Calculations on α-Mg with r²SCAN yield a unit-cell volume of 44.87 Å³, a number of atoms in the cell of 2 and a volume per atom of 22.44 Å³. Calculations on the cadmium mercury telluride Cd3HgTe4 (R3m) with GGA-PBEsol yield a unit-cell volume (hexagonal axes, 24 atoms) of 821.8 Å³. Calculations on TiPt2CuAl2 (P2/m) with r²SCAN yield a unit-cell volume (Z = 2) of 180.1 Å³ and a volume per atom of 15.01 Å³. Calculations on the tantalum niobium vanadium nitride Ta3Nb2VN6 (P31m) with PET-OMAD-S (machine-learned potential) yield a unit-cell volume of 131.9 Å³ and a number of atoms in the cell of 12. With BEEF-vdW, we obtain for intermetallic NdIr2 (Fd-3m) a unit-cell volume of 459.8 Å³, a number of atoms in the cell of 24 and a volume per atom of 19.16 Å³. With r²SCAN+rVV10, we obtain for Cd2 Se1 Te2 Zn1 (Cmc21) a unit-cell volume of 721.9 Å³ and a number of formula units Z of 4. With PET-OMat-S (machine-learned potential), we obtain for Ge1 La2 P1 Te2 Y2 (P2/m) a unit-cell volume of 234.9 Å³ and a number of formula units Z of 1. With r²SCAN, we obtain for the lanthanum zirconium cobalt silicide LaZrCo2Si2 (P-3m1) a unit-cell volume of 106.0 Å³, a number of formula units Z of 1 and a volume per atom of 17.67 Å³. Calculations on FeB-type HfSi (Pnma) with DFT-LDA yield a unit-cell volume (8 atoms) of 131.0 Å³. Calculations on intermetallic TaW2Pd (P42/mmc) with r²SCAN yield a unit-cell volume of 128.7 Å³, a number of formula units Z of 2 and a volume per atom of 16.09 Å³. Calculations on Ac2AsI2 (R-3m) with DFT-LDA yield a unit-cell volume (hexagonal axes, 15 atoms) of 558.1 Å³ and a volume per atom of 37.21 Å³. Calculations on intermetallic HoCoIn5 (P4/mmm) with r²SCAN yield a unit-cell volume (7 atoms) of 152.6 Å³. Calculations on the rubidium lithium arsenide Rb2LiAs7 (Cm) with HSEsol yield a unit-cell volume (20 atoms) of 742.4 Å³. Calculations on Al2 As2 In1 N1 (P3m1) with PET-OMAD-S (machine-learned potential) yield a unit-cell volume of 118.8 Å³ and a number of atoms in the cell of 6. With r²SCAN+rVV10, we obtain for the magnesium mercury sulfide MgHgS2 (Pmn21) a unit-cell volume of 191.5 Å³ and a number of atoms in the cell of 8. With vdW-DF-cx, we obtain for brownmillerite-type Sr2Co2O5 (Ima2) a unit-cell volume (36 atoms) of 459.0 Å³. With WC, we obtain for hcp Zn a unit-cell volume (2 atoms) of 28.42 Å³. Calculations on RbH (Pm-3m) with r²SCAN yield a unit-cell volume (2 atoms) of 45.49 Å³. Calculations on Cd2 O17 P6 (P21/c) with r²SCAN+rVV10 yield a unit-cell volume of 689.5 Å³ and a number of atoms in the cell of 50. With DFT-LDA, we obtain for the copper hafnium phosphide Cu2HfP2 (P-3m1) a unit-cell volume (Z = 1) of 71.83 Å³ and a volume per atom of 14.37 Å³. With r²SCAN+rVV10, we obtain for the magnesium gold aluminum oxide Mg2AuAlO4 (P2/m) a unit-cell volume (16 atoms) of 164.2 Å³ and a volume per atom of 10.26 Å³. With r²SCAN, we obtain for the cobalt beryllium arsenide Co4Be3As (Cmmm) a unit-cell volume of 148.8 Å³ and a number of atoms in the cell of 16. Calculations on intermetallic ScMg2Ni (P4mm) with r²SCAN yield a unit-cell volume of 151.0 Å³ and a number of formula units Z of 2. With GGA-PBEsol, we obtain for the gallium oxide Ga2O3 (R-3) a unit-cell volume (hexagonal axes) of 305.2 Å³ and a number of atoms in the cell of 30.